Simulation summary

Mg2N6NbY3 [C2/m] by DFT-r2SCAN → conventional cell volume 301.7 Å³, number of formula units Z 2, volume per atom 12.57 Å³
Na2Ra3HgAs2S2 [P-3m1] by r²SCANh → conventional cell volume 336.1 Å³, number of atoms in the cell 10
Pd4RuSc5 [P4/mmm] by DFT-r2SCAN → conventional cell volume (10 atoms) 175.2 Å³, volume per atom 17.52 Å³
N8NbZr7 [C2/m] by rSCAN → conventional cell volume (Z = 2) 379.2 Å³, volume per atom 11.85 Å³
AlAs3GaIn [P6_3mc] by DFT-PBEsol → conventional cell volume 293.9 Å³, number of formula units Z 2
ordered Ta3W1.5Mo0.5 [P2_1/m] by DFT-r2SCAN → conventional cell volume (20 atoms) 340.0 Å³, volume per atom 17.00 Å³
GeBi2Te4 [R-3m] by r²SCAN+rVV10 → conventional cell volume (hexagonal axes, 21 atoms) 686.3 Å³
Al4GaInN12Sc6 [Cm] by DFT-PBEsol (remark: doubtful: it relaxed to a cell whose proportions differ from the given one's by over 8%) → conventional cell volume (Z = 2) 610.8 Å³
GaPbV4 [P4/mmm] by DFT-HSE06 → conventional cell volume (Z = 1) 89.62 Å³
Si7C4Ge3 [R3m] by rev-vdW-DF2 → conventional cell volume (hexagonal axes) 602.9 Å³, number of atoms in the cell 42
rutile hafnium oxide [P4_2/mnm] by DFT-r2SCAN → conventional cell volume (Z = 2) 75.38 Å³, volume per atom 12.56 Å³
AuCsSb [Cmcm] by HSEsol → conventional cell volume (Z = 8) 909.6 Å³
Al2Cu4Sr [I4/mcm] by DFT-r2SCAN → conventional cell volume (28 atoms) 456.1 Å³
CaFe2O4-type strontium yttrium oxide by DFT-r2SCAN → conventional cell volume (Z = 4) 409.4 Å³, volume per atom 14.62 Å³
InNSn3 [Pm-3m] by PET-OMAD-S (machine-learned potential) → conventional cell volume 109.6 Å³, number of atoms in the cell 5
BeGe2NiTi2 [P-4m2] by r²SCAN+rVV10 → conventional cell volume 80.88 Å³, number of formula units Z 1, volume per atom 13.48 Å³
MgS2Se2Zn3 [Pm] by WC → conventional cell volume (8 atoms) 172.4 Å³
Ca7CdCe8H48Re8 [F-43m] by r²SCAN+U → conventional cell volume (288 atoms) 3171 Å³
Au2TiZn [Fm-3m] by DFT-r2SCAN → conventional cell volume 259.2 Å³, number of atoms in the cell 16
MoTa7 [I4/mmm] by DFT-PBEsol → conventional cell volume (Z = 2) 277.3 Å³
Fe2MnNi2Pd [Pmmm] by DFT-PBEsol (remark: not the ground state) → conventional cell volume (6 atoms) 69.93 Å³
Mg5ZnO6 [Cmmm] by rigid-ion Morse (force field) → conventional cell volume 226.8 Å³, number of atoms in the cell 24
pyrochlore dysprosium stannate by DFT-r2SCAN → conventional cell volume 1120 Å³, number of formula units Z 8, volume per atom 12.73 Å³
CGe [Pmm2] by PET-OMat-S (machine-learned potential) → conventional cell volume (8 atoms) 99.41 Å³
BaN2Ti [P4/nmm] by PET-OMAD-S (machine-learned potential) → conventional cell volume 125.1 Å³, number of atoms in the cell 8
AsC2GeMn4 [P-6m2] by DFT-HSE06 (remark: doubtful) → conventional cell volume 105.8 Å³, number of formula units Z 1, volume per atom 13.22 Å³
LaN4V2 [Cmcm] by DFT-r2SCAN → conventional cell volume 304.9 Å³, number of formula units Z 4
Mn2FeGe3 [Cmmm] by DFT-HSE06 (remark: doubtful) → conventional cell volume (12 atoms) 206.8 Å³, volume per atom 17.24 Å³
AuInSb2 [Pmm2] by PET-OMAD-S (machine-learned potential) → conventional cell volume 97.32 Å³, number of formula units Z 1, volume per atom 24.33 Å³
Pb2CSi [R3m] by PET-MAD-S 1.6 (machine-learned potential) → conventional cell volume (hexagonal axes) 293.5 Å³, number of formula units Z 3
ScZrNi [Fmmm] by DFT-r2SCAN → conventional cell volume 441.6 Å³, number of formula units Z 8
Sn3GeS6SeTe [Cm] by DFT-r2SCAN → conventional cell volume 585.0 Å³, number of formula units Z 2